NiNb4 [C2/m]; PBEsol; average DOS within approximately ±0.2 eV of the Fermi level: 0.939 states/eV per atom
Sr3MgSb2O9 [P-3m1]; r2SCAN; electron mass m* in the basal (ab) plane: 0.28 m_e; c-axis electron effective mass: 0.37 m_e
RbSr2BiO5 [Immm]; r2SCAN; E(VB) − E(VB−1): 0.18 eV
Mg2Ga2Al3 [Cmmm]; r2SCAN; Re ε_r at 633 nm wavelength: -35; dielectric loss factor ε″ at 633 nm wavelength: 24
CrSnRuO6 [P42nm], at 300 K; r2SCAN+U; cutoff frequency for 50% of the phonon heat transport in 100 nm grains: 113 cm⁻¹; cutoff frequency for 90% of the phonon heat transport in 100 nm grains: 254 cm⁻¹
Ba2InBiO6 [R-3]; r2SCAN (remark: without LO-TO splitting); highest Γ-point phonon frequency: 670 cm⁻¹
AgZn6Ga8 [R-3]; r2SCAN; Ag 4d partial density of states at the Fermi level per eV per Ag atom: 0.078; Zn 3d partial density of states at the Fermi level per eV per Zn atom: 0.012; Ga 4s partial density of states at the Fermi level per eV per Ga atom: 0.11; Ga 4p partial density of states at the Fermi level per eV per Ga atom: 0.36
CuZn(OH)3Cl [P21/m]; r2SCAN+rVV10; energy above hull (E_hull): 1 meV per atom; cohesion energy: 3.68 eV per atom; volumetric mass density: 3.65 g cm⁻³
Gd2S3-type Y2O3 [Pnma], Y vacancy, site 4c at 0.18 0.25 0.2, in the growth that favours it most; r2SCAN with HSE06 band edges (remark: further charges may be stable); ΔE_f(q = +1) with the Fermi energy at the VBM: 3.60 eV; ΔE_f(q = -1) with the Fermi energy at the VBM: 5.54 eV; ΔE_f(q = -2) with the Fermi energy at the VBM: 6.20 eV; ΔE_f(q = -3) with the Fermi energy at the VBM: 7.38 eV
LiPa5S8 [C2]; r2SCAN; plasma frequency: 0.53 eV; square root of the mean-square Fermi velocity: 0.67 ×10⁵ m/s; resistivity–mean free path product (ρλ): 129 ×10⁻¹⁶ Ω m²; smallest intraband plasma frequency: 0.44 eV; largest principal plasma frequency: 0.64 eV; resistivity × MFP along the best axis: 95.4 ×10⁻¹⁶ Ω m²
MgRhOsO6 [P42nm]; r2SCAN; energy above hull (E_hull): 6 meV per atom; cohesion energy: 5.08 eV per atom; volumetric mass density: 7.21 g cm⁻³; formation energy with SOC: -1.490 eV per atom
NiZnSn [P4/nmm]; r2SCAN; electronic density of states at the Fermi level N(E_F): 0.49 per eV per atom
NbRh2Au [P4/mmm]; r2SCAN; resistivity–mean free path product along the worst axis: 29.1 ×10⁻¹⁶ Ω m²
LaAgInGa2 [C2]; r2SCAN; cell parameter a: 6.203 angstrom; b lattice parameter: 11.48 angstrom; unit-cell parameter c: 4.372 angstrom; volumetric mass density: 7.484 g cm⁻³; mean nearest-neighbor separation: 2.739 angstrom; mean Ag–neighbor distance (5 nearest neighbors): 2.660 angstrom
(110)-oriented Mn2Fe2PdNi3 surface [P4/mmm], 9.3 Å film; r2SCAN; average DOS within approximately ±0.2 eV of the Fermi level: 0.533 states/eV per atom; near-E_F spin polarization: -43.87 %; largest atomic spin magnetic moment: 4.127 μB
Ag6RuCl12 [R-3]; r2SCAN+rVV10; nearest-neighbour Ru–Cl distance: 2.32 angstrom; nearest-neighbour Ag–Cl distance: 2.48 angstrom
AcReH9 [P63/mmc]; r2SCAN; mean atomic volume: 9.1 A^3/atom
(110)-oriented Rb2TaF2Br4 surface [C2/m], 17.8 Å film; vdW-DF2; average DOS within approximately ±0.2 eV of the Fermi level: 0.515 states/eV per atom
CuBe2GaSe4 [I-42m]; r2SCAN; specific heat c at T = 300 K: 0.380 J g⁻¹ K⁻¹
CoMnV4O12 [P1], at 300 K; r2SCAN+U; a-axis phonon thermal conductivity κ_ph: 3.4 W/(m·K); κ_L,b: 2.0 W/(m·K); phonon thermal conductivity parallel to c: 2.1 W/(m·K)
AgCuZnGeTe4 [I-4], at 300 K; r2SCAN+rVV10; cutoff frequency for 50% of the phonon heat transport in 100 nm grains: 39 cm⁻¹; cutoff frequency for 90% of the phonon heat transport in 100 nm grains: 87 cm⁻¹
Sc3Ta2NbC6 [C2/m]; r2SCAN; Sc 3d partial density of states at the Fermi level per eV per Sc atom: 0.083; Ta 5d partial density of states at the Fermi level per eV per Ta atom: 0.10; Nb 4d partial density of states at the Fermi level per eV per Nb atom: 0.13; C 2p partial density of states at the Fermi level per eV per C atom: 0.15
HfNb4Mo [P-3m1]; r2SCAN; magnetic moment: 0.00 μ_B/atom
Ta3Mo4 [R-3m]; r2SCAN; shortest Mo–Mo distance: 2.71 angstrom; nearest-neighbour Ta–Mo distance: 2.74 angstrom
Cs2MnGeBr6 [Fm-3m]; r2SCAN+U+rVV10; nearest-neighbour Mn–Br distance: 2.67 angstrom; nearest-neighbour Ge–Br distance: 2.77 angstrom; nearest-neighbour Cs–Br distance: 3.85 angstrom
InYO2 [P63/mmc]; PBEsol; lowest optical phonon frequency at Γ (imaginary shown as negative): 41.08 cm⁻¹
Sb2(SO4)3 [R-3c]; r2SCAN shifted to the HSE06 gap; direct optical absorption onset E_onset at 1 μm⁻¹: 5.14 eV; calculated E_onset − E_g: 0.07 eV; direct optical absorption onset E_onset at 10 μm⁻¹: 5.41 eV; absorption coefficient at 589 nm from direct transitions: 0.00 per μm; photovoltaic efficiency limit of a 0.5 μm film from direct optical transitions: 0.0 %
UFeGa5 [P4/mmm]; r2SCAN (remark: doubtful: it includes the strain energy of another functional's geometry); formation energy: -0.21 eV per atom
LaTi2Rh2 [I4/mmm]; r2SCAN; La 5d electron count per atom (filled states): 2.2; occupied La 5d band centre relative to E_F: -2.09 eV; La 4f electron count per atom (filled states): 0.2; occupied La 4f band centre relative to E_F: -1.78 eV; Ti 3d electron count per atom (filled states): 2.8; occupied Ti 3d band centre relative to E_F: -1.99 eV
InGaZnO4 [R3m], +3% shear strain between [11-20] and [1-100]; r2SCAN (remark: doubtful); hole effective mass (harmonic mean over directions): 1.234 m_e
Pm-3m Na3OCl(100) on Fd-3m Si(100), fit 2; r2SCAN+rVV10; smallest cross-interface atomic separation: 1.65 angstrom; interfacial dipole shift: -3.19 eV
LaAlO3 [P-1]; r2SCAN; La 5d electron count per atom (filled states): 1.1; La 5d-band center vs. VBM (occupied states): -2.01 eV; La 4f electron count per atom (filled states): 0.2; La 4f-band center vs. VBM (occupied states): -1.11 eV; Al 3p electron count per atom (filled states): 0.6; Al 3p-band center vs. VBM (occupied states): -2.73 eV